Computed values

the double perovskite bismuth nickel manganese oxide(001) surface (space group #14) (top layer BiO, then O) was studied in r2SCAN+U, where its change in distance of the outermost O atoms from the slab midplane on relaxation equals -0.08 Å and its change in distance of the outermost Bi atoms from the slab midplane on relaxation equals -0.19 Å. the half-Heusler DyNiBi(110) surface (top layer DyNiBi, then DyNiBi) was studied in DFT-r2SCAN, where its change in distance of the outermost Dy atoms from the slab midplane on relaxation equals -0.09 Å, its change in distance of the outermost Ni atoms from the slab midplane on relaxation equals -0.22 Å and its change in distance of the outermost Bi atoms from the slab midplane on relaxation equals 0.18 Å. the tetragonal ScRh$_2$Ge(112) surface (space group #139) (top layer ScRh$_2$Ge, then ScRh$_2$Ge) was studied in DFT-r2SCAN, where its change in distance of the outermost Rh atoms from the slab midplane on relaxation equals -0.20 Å, its change in distance of the outermost Sc atoms from the slab midplane on relaxation equals 0.11 Å and its change in distance of the outermost Ge atoms from the slab midplane on relaxation equals -0.02 Å. the trigonal Nb$_2$Ru(10$\bar{1}$0) surface (space group #164) (top layer NbRu, then 2 Nb) was studied in DFT-r2SCAN, where its change in distance of the outermost Nb atoms from the slab midplane on relaxation equals -0.08 Å and its change in distance of the outermost Ru atoms from the slab midplane on relaxation equals -0.31 Å. Within DFT-r2SCAN, the orthorhombic trinickel boride(100) surface (space group #62) (top layer Ni, then B) is found to have a change in distance of the outermost Ni atoms from the slab midplane on relaxation of -0.23 Å. the orthorhombic molybdenum mononitride(001) surface (space group #62) (top layer N, then Mo) was studied in DFT-r2SCAN, where its change in distance of the outermost N atoms from the slab midplane on relaxation equals -0.27 Å. Within DFT-r2SCAN, the hexagonal TaCr$_2$(10$\bar{1}$0) surface (space group #194) (top layer a half-occupied layer of Cr, then 2 Cr and Ta$_2$Cr) is found to have a change in distance of the outermost Cr atoms from the slab midplane on relaxation of -0.15 Å. Within DFT-r2SCAN, the triclinic copper tungstate(100) surface (space group #2) (top layer O, then O, CuW, O, O and O) is found to have a change in distance of the outermost O atoms from the slab midplane on relaxation of 0.07 Å. the triclinic CrH$_{16}$C$_8$O$_2$Br$_2$(010) surface (space group #2) (top layer a half-occupied layer of H, then a half-occupied layer of H and HC) was studied in r2SCAN+rVV10, where its change in distance of the outermost H atoms from the slab midplane on relaxation equals 0.07 Å. Within DFT-r2SCAN, the tetragonal BaMgZn$_2$Al(112) surface (space group #119) (top layer Zn, then BaMgAl) is found to have a change in distance of the outermost Zn atoms from the slab midplane on relaxation of -0.49 Å. the monoclinic Cd$_2$Mn$_3$O$_8$(110) surface (space group #12) (top layer O, then O and Cd) was studied in r2SCAN+U, where its change in distance of the outermost O atoms from the slab midplane on relaxation equals -0.06 Å. Within r2SCAN+rVV10, the cubic germanium telluride(111) surface (top layer a half-occupied layer of Ge, then Te) is found to have a change in distance of the outermost Ge atoms from the slab midplane on relaxation of -0.32 Å.